Calculated properties

KSn2Se2S2 (P1, #1) by PBEsol -> conventional cell volume (14 atoms) 426.5 Å³
rock salt SnTe by r²SCAN -> cell volume (8 atoms) 258.6 Å³
Na2PtH4 (I4/mmm) by PBEsol -> unit-cell volume 178.0 Å³, number of formula units Z 2, volume per atom 12.72 Å³
BaSr5O6 (C2/m) by MACE-MPA-0 (machine-learned potential) -> cell volume V 438.1 Å³, number of atoms in the cell 24, volume per atom 18.25 Å³
VSn (P6/mmm, #191) by PET-OMat-S (machine-learned potential) -> conventional cell volume (Z = 3) 119.4 Å³
Sr3O(O2)2 (I4/mmm, #139) by r²SCAN -> volume of the conventional unit cell (16 atoms) 241.0 Å³
Pd2InGaSn2 (P-4m2, #115) by AM05 -> unit-cell volume 124.5 Å³, number of formula units Z 1, volume per atom 20.76 Å³
NaIn3O2F6 (P-3m1, #164) by r²SCAN -> volume of the unit cell (12 atoms) 175.4 Å³
NaLiCu2S2 (Imm2, #44) by optB88-vdW -> unit-cell volume 410.4 Å³, number of atoms in the cell 24
CdSnO3 (Pnma, #62) by r²SCAN -> volume of the unit cell (Z = 4) 242.6 Å³, volume per atom 12.13 Å³
Hf3TiN4 (I4/mmm, #139) by HSE06 -> unit cell volume (16 atoms) 177.5 Å³
zinc-blende CdTe (F-43m) by Stillinger-Weber (force field) -> cell volume V 271.8 Å³, number of formula units Z 4
Cd6Te3S2Se (Cm) by r²SCAN -> cell volume V (24 atoms) 735.5 Å³
La2YIn3Te6 (C2/m, #12) by r²SCAN -> unit cell volume (Z = 2) 872.1 Å³
TiNiGa (P-62m, #189) by SevenNet-0 (machine-learned potential) -> unit cell volume (9 atoms) 125.7 Å³
Sc2TaCo2 (Cmmm, #65) by r²SCAN+rVV10 -> cell volume (10 atoms) 169.0 Å³